DFT results

formula & symmetry & system & functional & remark & result \\
\hline
monoclinic Ca$_{2}$MnHfO$_{6}$(10$\bar{1}$) slab & P2$_{1}$/c & O termination above O and O & r2SCAN+U & - & energy of occupied surface states above the valence band maximum 0.55 eV; empty surface state depth below E$_{C}$ 0.51 eV; half the trace of the surface stress tensor (tensile positive) 1.7 N/m \\
monoclinic Sr$_{3}$ScSb$_{3}$(100) slab & P2$_{1}$/c & SrSb termination above Sr & r2SCAN+rVV10 & - & energy of occupied surface states above the valence band maximum 0.10 eV; half the trace of the surface stress tensor (tensile positive) 0.4 N/m \\
orthorhombic Ba$_{2}$LaAlTe$_{5}$(100) slab & Cmc2$_{1}$ & Ba$_{2}$LaAlTe$_{5}$ termination above Ba$_{2}$LaAlTe$_{5}$ & r2SCAN+rVV10 & - & energy of occupied surface states above the valence band maximum 0.15 eV; half the trace of the surface stress tensor (tensile positive) 0.2 N/m \\
RbSm(CO3)2 & C2/c & (11-1) surface, ending in SmCO3 over O & r²SCAN & 4f levels left out & energy of occupied surface states above the valence band maximum 0.11 eV; half the trace of the surface stress tensor (tensile positive) 0.9 N/m \\
triclinic Hf$_{2}$MoO$_{6}$(010) slab & P$\bar{1}$ & Hf termination above O & r2SCAN+U & - & energy of occupied surface states above the valence band maximum 0.93 eV; half the trace of the surface stress tensor (tensile positive) 0.5 N/m \\
MgZnPtO4 & Imma & (110) surface, ending in half a plane of Zn over 2 O & r²SCAN & - & energy of occupied surface states above the valence band maximum 0.29 eV; empty surface state depth below E$_{C}$ 0.64 eV; half the trace of the surface stress tensor (tensile positive) 0.4 N/m \\
monoclinic K$_{3}$Zr(SO$_{4}$)F$_{5}$·H$_{2}$O(011) slab & P2$_{1}$/c & H termination above K$_{2}$F$_{2}$ (out of K$_{2}$O$_{2}$F$_{3}$), F (out of FH), O, a half layer of Zr$_{2}$H$_{2}$, F, K, H (out of FH), O$_{2}$F (out of K$_{2}$O$_{2}$F$_{3}$), FH and O & r²SCAN & - & energy of occupied surface states above the valence band maximum 0.33 eV; half the trace of the surface stress tensor (tensile positive) 0.1 N/m \\
Ba2AlSbO6 & Fm-3m & (311) surface, ending in half a plane of Sb over BaO3 & r²SCAN & - & energy of occupied surface states above the valence band maximum 0.78 eV; half the trace of the surface stress tensor (tensile positive) 0.9 N/m \\
triclinic BaY$_{2}$Si$_{2}$O$_{7}$F$_{2}$(10$\bar{3}$) slab & P$\bar{1}$ & a half layer of O termination above a half layer of O and F & r²SCAN & - & energy of occupied surface states above the valence band maximum 0.72 eV; empty surface state depth below E$_{C}$ 0.39 eV; half the trace of the surface stress tensor (tensile positive) 1.9 N/m \\
CrVO$_{4}$-III(001) slab & - & a half layer of Cr termination above O & r2SCAN+U & - & energy of occupied surface states above the valence band maximum 0.20 eV; empty surface state depth below E$_{C}$ 0.33 eV; half the trace of the surface stress tensor (tensile positive) 0.1 N/m \\
monoclinic Pr(HF)(BF$_{4}$)$_{2}$F(001) slab & P2$_{1}$/m & a half layer of F termination above F & r²SCAN & 4f levels left out & energy of occupied surface states above the valence band maximum 0.92 eV; half the trace of the surface stress tensor (tensile positive) 0.1 N/m \\
monoclinic LaEr$_{3}$S$_{6}$(30$\bar{1}$) slab & P2$_{1}$/m & 2 S termination above S & r²SCAN & 4f levels left out & energy of occupied surface states above the valence band maximum 0.49 eV; empty surface state depth below E$_{C}$ 0.20 eV; half the trace of the surface stress tensor (tensile positive) 1.1 N/m \\
orthorhombic LiLa$_{4}$NiO$_{8}$(131) slab & Cmmm & a half layer of O termination above 2 La & r2SCAN+U & - & energy of occupied surface states above the valence band maximum 0.20 eV; empty surface state depth below E$_{C}$ 0.17 eV; half the trace of the surface stress tensor (tensile positive) 0.3 N/m \\
monoclinic BiMgVO$_{5}$(010) slab & P2$_{1}$/c & O termination above O & r²SCAN & - & energy of occupied surface states above the valence band maximum 0.35 eV; empty surface state depth below E$_{C}$ 0.21 eV; half the trace of the surface stress tensor (tensile positive) -0.2 N/m \\
delta-GeS$_{2}$(110) slab & - & S termination above Ge & r2SCAN+rVV10 & - & energy of occupied surface states above the valence band maximum 0.60 eV; empty surface state depth below E$_{C}$ 1.06 eV; half the trace of the surface stress tensor (tensile positive) 0.1 N/m \\
CaZnSbF & P4/nmm & (102) surface, ending in ZnF over Sb & r²SCAN & - & energy of occupied surface states above the valence band maximum 0.37 eV; half the trace of the surface stress tensor (tensile positive) 0.9 N/m \\
monoclinic SrZrGe$_{2}$O$_{7}$(100) slab & C2 & GeO termination above O & r²SCAN & - & energy of occupied surface states above the valence band maximum 0.77 eV; half the trace of the surface stress tensor (tensile positive) -1.3 N/m \\